Simulation summary

With the study of a defect in HSE06 (with r²SCAN's lattice and size correction), we obtain for interstitial H in Hg2Ge2AsP3 in C2 a formation energy of interstitial H⁺ at the valence-band top, from H2 gas, by HSE06 of 0.68 eV.